Computed values

PBE run on MgCu₂Se₂ in P4̄m2 finished: bulk modulus = 58 GPa
r²SCAN run on YHgPb in P-62m finished: formation energy = -0.40 eV/atom
HSE06 run on BaCuInP₂ in I4̄m2 finished: calculated band gap = 0.73 eV
MACE-MPA-0 (machine-learned potential) run on MgPb₃S₄ in Pm3̄m finished: shear modulus (Hill average) = 25.46 GPa, Young's modulus (Hill average) = 65.86 GPa, highest zone-centre vibration of the computed cell = 150.5 cm⁻¹, Poisson's ratio (Hill average) = 0.293, longitudinal speed of sound in a polycrystal = 3.713 km/s, transverse speed of sound in a polycrystal = 2.009 km/s